tetragonal Ca2Zn3InAl4 (P-4m2) was studied in DFT-r2SCAN, where its absorptive part of the interband relative permittivity at 0.5 eV equals 22, its absorptive part of the interband relative permittivity at 0.75 eV equals 24, its absorptive part of the interband relative permittivity at 1 eV equals 24, its absorptive part of the interband relative permittivity at 1.25 eV equals 17, its absorptive part of the interband relative permittivity at 1.5 eV equals 23 and its absorptive part of the interband relative permittivity at 2 eV equals 27. K3ReCl7 (Cm) was studied in r²SCAN+rVV10, where its energy above the hull (EAH) equals 83 meV atom⁻¹, its cohesive energy of the solid equals 3.48 eV atom⁻¹, its theoretical density equals 2.92 g/cm3 and its formation enthalpy with spin-orbit coupling equals -1.664 eV atom⁻¹. hexagonal MgNi5 (P-62m) was studied in MS-PBEl, where its near-Fermi-level density of states (DOS, window half-width ≈ 0.2 eV) equals 1.081 states/eV per atom, its electron spin polarization in an energy window around EF equals -65.92 % and its largest local magnetic moment (spin contribution) equals 0.561 μ_B. Within r²SCAN+U, triclinic Mn5W(PO4)6 (P1) is found to have an incompressibility of 98 GPa. Within r²SCAN+U+rVV10, rhombohedral Li3Tl3VCl8 (R-3m) is found to have an in-plane (ab) electron effective mass of 0.41 m_e and an electron effective mass me* along the c direction of 0.50 m_e. SrTcO3 (Pm-3m) (j: 0.4, double counting: following, bands: pbesol, kelvin: 600) was studied in PBEsol+DMFT at 600 K with J = 0.4 eV, paramagnetic, where its Eg (DMFT, paramagnetic) equals 0.0 eV, its largest long-lived local moment along one axis in paramagnetic DMFT equals 1.27 μ_B and its largest unscreened (instantaneous) local moment along one axis within DMFT equals 2.02 μ_B. Within DFT-r2SCAN, tetragonal Cu2BeSiSe4 (I-42m) is found to have a maximum polar LO phonon wavenumber of 522 cm⁻¹. Within r²SCAN+rVV10, monoclinic SrPdPtBi2 (P21/m) is found to have a Pd quadrupolar coupling magnitude of 42.1 MHz and a highest zero-field quadrupole resonance frequency of the Pd nuclei of 11.9 MHz.